{"formula": "MoB2", "sg": "P63/mmc", "xc": "MACE-MPA-0 (machine-learned potential)", "volume of the conventional unit cell (12 atoms) [Å³]": 111.3}
{"formula": "monoclinic Y7AlSi8O28", "sg": "P2", "xc": "PBE0", "unit cell volume [Å³]": 550.0, "number of atoms in the cell": 44}
{"formula": "trigonal tellurium", "xc": "PET-MAD-S 1.6+D3(BJ) (machine-learned potential)", "conventional cell volume (3 atoms) [Å³]": 104.6}
{"formula": "tetragonal Mg5N2TeF2", "sg": "I4/mmm", "xc": "r2SCAN+rVV10", "volume of the unit cell [Å³]": 305.8, "number of atoms in the cell": 20}
{"formula": "cubic barium metatitanate", "xc": "r²SCAN", "volume of the unit cell (Z = 1) [Å³]": 63.72}
{"formula": "Sr4Bi2O", "sg": "I4mm", "xc": "r2SCAN+rVV10", "cell volume V [Å³]": 437.2, "number of formula units Z": 2}
{"formula": "hexagonal TiNb2AlB8", "sg": "P6/mmm", "xc": "r²SCAN", "unit cell volume (12 atoms) [Å³]": 106.6, "volume per atom [Å³]": 8.880}
{"formula": "monoclinic K2ThC6", "sg": "C2/c", "xc": "r2SCAN+rVV10", "unit cell volume [Å³]": 710.6, "number of atoms in the cell": 36}
{"formula": "cubic Sr2GaNbO6", "sg": "Fm-3m", "xc": "PET-OMat-S+D3(BJ) (machine-learned potential)", "volume of the conventional unit cell [Å³]": 503.2, "number of formula units Z": 4}
{"formula": "tetragonal Ba2HfO4", "sg": "I4/mmm", "xc": "GGA-PBEsol", "conventional cell volume [Å³]": 228.0, "number of atoms in the cell": 14}
{"formula": "KB2BiO6", "sg": "R-3", "xc": "GGA-PBEsol", "conventional cell volume (hexagonal axes) [Å³]": 405.6, "number of atoms in the cell": 30}
{"formula": "rhombohedral La2NiIr3", "sg": "R-3m", "xc": "r²SCAN", "volume of the conventional unit cell (hexagonal axes, Z = 3) [Å³]": 329.6, "volume per atom [Å³]": 18.31}
{"formula": "WRu3Si2", "sg": "P4/mmm", "xc": "optB86b-vdW", "cell volume V [Å³]": 79.32, "number of atoms in the cell": 6, "volume per atom [Å³]": 13.22}
{"formula": "rhombohedral Y2TeS", "sg": "R-3m", "xc": "HSE", "unit-cell volume (hexagonal axes) [Å³]": 297.0, "number of formula units Z": 3}
{"formula": "tetragonal CsBO(OH)2", "sg": "P4bm", "xc": "r²SCAN", "unit cell volume (Z = 2) [Å³]": 189.6}
{"formula": "monoclinic Bi3SbO4F4", "sg": "Cm", "xc": "vdW-DF3-opt1", "unit cell volume (Z = 2) [Å³]": 347.5}
{"formula": "A15 Mo3Pt", "sg": "Pm-3n", "xc": "r²SCAN", "conventional cell volume [Å³]": 123.8, "number of formula units Z": 2}
{"formula": "orthorhombic MgUB2O7", "sg": "Pbcm", "xc": "r²SCAN", "volume of the conventional unit cell (44 atoms) [Å³]": 566.3}
{"formula": "gamma-gallium monoselenide", "xc": "r2SCAN+D3(BJ)", "volume of the unit cell (hexagonal axes) [Å³]": 293.9, "number of atoms in the cell": 12}
{"formula": "tetragonal Ti4Fe3Ir", "sg": "P4/mmm", "xc": "GGA-PBEsol", "unit-cell volume (8 atoms) [Å³]": 103.9}
{"formula": "orthorhombic K3GaAs2", "sg": "Ibam", "xc": "HSE06+D3", "conventional cell volume (Z = 4) [Å³]": 697.7}
{"formula": "tetragonal HfPt2Au", "sg": "I4/mmm", "xc": "r²SCAN", "cell volume (Z = 2) [Å³]": 133.2, "volume per atom [Å³]": 16.65}
{"formula": "monoclinic Sr2Mg2Au2Si3Ge", "sg": "C2", "xc": "GGA-PBEsol", "volume of the unit cell [Å³]": 405.4, "number of formula units Z": 2, "volume per atom [Å³]": 20.27}
{"formula": "monoclinic Sc6CS5", "sg": "C2/m", "xc": "r²SCAN", "cell volume (24 atoms) [Å³]": 407.8}